{"compound": "Cu2BeSiSe4", "space_group": "I-42m", "system": "electrons", "method": "r2SCAN with spin–orbit coupling", "remark": "The undoped crystal's own electrons and holes change the coefficient by 10 μV/K or more up to 10¹⁸ per cm³ at 900 K, and the second set's often at heavier doping and lower temperature too. Those values hang on the gap, and on giving electrons and holes the same relaxation time. r2SCAN usually makes a gap too narrow. HSE06 gives these bands a gap of 1.63 eV", "peak relaxation-time-normalized power factor at 300 K [×10¹⁰ W/(m K² s)]": 6.9, "peak relaxation-time-normalized power factor at 600 K [×10¹⁰ W/(m K² s)]": 26, "peak relaxation-time-normalized power factor at 900 K [×10¹⁰ W/(m K² s)]": 54}
{"compound": "Fe7GaN2", "space_group": "P4/mmm", "method": "PBEsol+DMFT", "max. long-lived d moment (PM state) [μ_B]": 2.686, "largest instantaneous d-shell magnetic moment [μ_B]": 2.864}
{"compound": "CaYIr4Ge4", "space_group": "P4/mmm", "method": "DFT-r2SCAN", "4d-projected electron count per Y site in the occupied bands": 2.0, "centre of gravity of the occupied Y 4d states with respect to the Fermi energy [eV]": -3.12, "5d-projected electron count per Ir site in the occupied bands": 8.1, "centre of gravity of the occupied Ir 5d states with respect to the Fermi energy [eV]": -3.37, "4s-projected electron count per Ge site in the occupied bands": 1.4, "centre of gravity of the occupied Ge 4s states with respect to the Fermi energy [eV]": -9.95}
{"compound": "ordered Sr0.5Ca0.5CuH3", "space_group": "#15", "method": "DFT-r2SCAN", "Sr-site Vzz [×10²¹ V/m²]": 4.35, "EFG asymmetry parameter η at the Sr site": 0.32, "Sr quadrupolar coupling constant CQ (absolute value) [MHz]": 32.1, "highest Sr NQR frequency [MHz]": 5.30, "Ca-site Vzz [×10²¹ V/m²]": 2.04, "EFG asymmetry parameter η at the Ca site": 0.89}
{"compound": "CaSi2Se2", "space_group": "#164", "method": "r2SCAN+rVV10", "E_compound − E_competing phases [meV atom⁻¹]": 123}
{"compound": "BaSbO(BO3)", "space_group": "Pnma", "system": "holes", "method": "HSE06 with spin–orbit coupling", "Seebeck coefficient S at T = 600 K and doping concentration 1e+18 cm⁻³ [μV K⁻¹]": 786, "Seebeck coefficient S at T = 600 K and doping concentration 1e+19 cm⁻³ [μV K⁻¹]": 587, "Seebeck coefficient S at T = 600 K and doping concentration 1e+20 cm⁻³ [μV K⁻¹]": 388, "Seebeck coefficient S at T = 600 K and doping concentration 1e+21 cm⁻³ [μV K⁻¹]": 186}
{"compound": "Si3H", "space_group": "R-3m", "method": "r2SCAN+rVV10", "⟨V_Bader⟩(Si) [Å3]": 19.6, "⟨V_Bader⟩(H) [Å3]": 12.8}
{"compound": "LaAlO3–BiAlO3 heterointerface, strained to NdGaO3 (001)", "method": "a dielectric-dependent hybrid with spin–orbit coupling", "valence band offset of LaAlO3 with respect to BiAlO3 [eV]": -0.524, "calculated band gap of LaAlO3 [eV]": 5.436, "calculated band gap of BiAlO3 [eV]": 2.878}
{"compound": "chalcopyrite ZnSiP2", "lab value": "hole mass = 0.4 m_e, hole mass = 0.4 m_e (300 K, Hall effect)", "method": "DFT-r2SCAN", "m* of holes parallel to the (001) plane [m0]": 0.49, "hole effective mass along the c axis [m0]": 0.42}
{"compound": "Nb2FeSi2", "space_group": "#71", "method": "DFT-r2SCAN", "d ln M/d ln V": 2.13, "B [GPa]": 199}
{"compound": "NiPd2Pt2", "space_group": "#139", "method": "DFT-r2SCAN", "volume per atom [Å3/atom]": 14.3}
{"compound": "Zn2PS4", "space_group": "I-42m", "method": "WC", "volume per atom [Å3/atom]": 19.8}
{"compound": "ordered Mg0.25Hg0.75S0.75Se0.25", "space_group": "#160", "method": "DFT-PBEsol", "enthalpy of formation [eV atom⁻¹]": -0.49}
{"compound": "Ba2YFe3O8", "space_group": "#123", "system": "neutral iron monovacancy, 2h site at (0.5, 0.5, 0.16), Fe-rich conditions", "method": "r2SCAN+U", "defect formation energy [eV]": 4.21}
{"compound": "Tl2CdGeTe4", "space_group": "#121", "method": "r2SCAN with spin–orbit coupling", "remark": "The undoped crystal's own electrons and holes change the coefficient by 10 μV/K or more up to 10¹⁹ per cm³ at 600 K and up to 10¹⁹ at 900 K, and the second set's often at heavier doping and lower temperature too. Those values, of which some even have their sign reversed, hang on the gap, and on giving electrons and holes the same relaxation time. r2SCAN usually makes a gap too narrow. HSE06 gives these bands a gap of 0.59 eV", "intrinsic σ/τ along the a axis at 300 K [×10¹⁸ per Ω m s]": 0.0010, "intrinsic σ/τ along the a axis at 600 K [×10¹⁸ per Ω m s]": 0.14, "intrinsic σ/τ along the a axis at 900 K [×10¹⁸ per Ω m s]": 0.92, "c-axis electrical conductivity per relaxation time σ/τ of the undoped material at 300 K [×10¹⁸ per Ω m s]": 0.00068, "c-axis electrical conductivity per relaxation time σ/τ of the undoped material at 600 K [×10¹⁸ per Ω m s]": 0.095, "c-axis electrical conductivity per relaxation time σ/τ of the undoped material at 900 K [×10¹⁸ per Ω m s]": 0.64}
{"compound": "Ca2LaYZn2", "space_group": "#6", "method": "DFT-r2SCAN", "volume per atom [Å3/atom]": 29.6}